{"compound": "Cu3AgCd2Ge2S4Se4", "space_group": "C2, No. 5", "method": "hybrid DFT (HSE06)", "energy relative to the composition-weighted average of Cu2CdGeS2Se2 and Ag2CdGeS2Se2 in their Fmm2 forms [meV/atom]": 5.644}